| Crystal | Space group | Functional | Result |
|---|---|---|---|
| HfSeTe | P2/m | DFT (r2SCAN) | total spin moment 0.00 μB/formula unit |
| Hg7Rb2 | P-3m1 | DFT (r2SCAN) | magnetic moment 0.00 μB/formula unit |